DFT results

| Formula | Symmetry | Theory | Result |
|---|---|---|---|
| S₂W | P-6m2, no. 187 | r²SCAN+rVV10 | conventional cell volume (Z = 1) 59.40 Å³ |
| Co8Ge7B | Pm | r²SCAN | conventional cell volume (16 atoms) 201.6 Å³ |
| BaF₄Zn | Pnma, no. 62 | r²SCAN | conventional cell volume (Z = 4) 354.0 Å³ |
| Al₃Hf₃PtSi₂ | P-62m, no. 189 | rVV10 | conventional cell volume (Z = 1) 153.2 Å³ |
| Ga4NP2As | Cm | PET-OMat-S (machine-learned potential) | conventional cell volume 302.1 Å³; number of formula units Z 2; volume per atom 18.88 Å³ |
| MnPdGa | I4mm | r²SCAN | conventional cell volume (6 atoms) 89.88 Å³ |
| Ti2GaC MAX phase | P63/mmc | r²SCAN | conventional cell volume (Z = 2) 109.1 Å³ |
| F₂H₁₂Mg₇ | P2/m, no. 10 | HSE06 | conventional cell volume (42 atoms) 430.1 Å³ |
| B₂InLa₂N₂Ni | P-4m2, no. 115 | SCAN | conventional cell volume 115.7 Å³; number of formula units Z 1 |
| BaGeH | Cmcm, no. 63 | r²SCAN | conventional cell volume 292.6 Å³; number of atoms in the cell 12 |
| Li₂Mg | C2/m, no. 12 | r²SCAN+rVV10 | conventional cell volume (Z = 4) 245.6 Å³; volume per atom 20.47 Å³ |
| CVW | P-3m1, no. 164 | PET-MAD-S 1.6 (machine-learned potential) | conventional cell volume (Z = 2) 69.85 Å³; volume per atom 11.64 Å³ |